DFT results

Hf3In5 (Cmmm, No. 65); r2SCAN meta-GGA; ⟨q_Bader⟩(Hf): 0.88 e; ⟨q_Bader⟩(In): -0.53 e